First-principles data

Q: What does PET-OMat-S (machine-learned potential) give for ReFe6Ge6 (space group P6/mmm)?
A: The K_0 is 119 GPa.

Q: What does GGA-PBEsol give for BiZr2NaTe2 (space group R-3m) (under 3 GPa pressure)?
A: The density of states within about 0.2 eV of the Fermi energy is 0.425 states/eV per atom.

Task: estimate the r2SCAN+rVV10 result for tin(II) monofluorophosphate (SnPO3F) (space group P21/c).
Answer: conduction-band effective mass 0.67 m_0

Q: What does a calculation of effective masses (r2SCAN on HSE06+D3's structure, without spin-orbit coupling) give for yttrium(III) telluride (Y2Te3) (space group Immm)?
A: The average hole effective mass is 0.40 m_0, the hole effective mass in the lightest direction is 0.35 m_0, the effective hole mass m_h* along the direction of largest mass is 0.45 m_0, the hole density-of-states effective mass is 0.57 m_0, the vertical energy spacing from the valence band edge to the next band below is 0.02 eV and the smallest separation ΔE_min to the next band for near-edge hole states is 0.00 eV.

Task: estimate the r2SCAN+rVV10 result for Bi2Cs4S5 (space group Cm).
Answer: average Cs Bader charge 0.80 e, average Bi Bader charge 1.05 e and average S Bader charge -1.06 e

Task: estimate the r²SCAN result for the (130) surface of Ti4GaC2 (space group Cmcm) (remark: on (130), with the saddle 0.64 eV below the gas).
Answer: r²SCAN barrier height E_b for dissociative chemisorption of gaseous NH3 0.00 eV

Q: What does r²SCAN give for Ga2Rh3Y (space group Imma)?
A: The D_calc is 8.85 g/cm^3, the ΔE vs. competing phases is 13 meV per atom, the E_coh per atom is 5.19 eV per atom and the DOS at the Fermi level is 0.50 per eV per atom.

Task: estimate the HSE result for elpasolite ScNaRb2F6.
Answer: computed minimum vertical gap between the valence and conduction bands 9.38 eV and computed energy gap including spin-orbit interaction 9.37 eV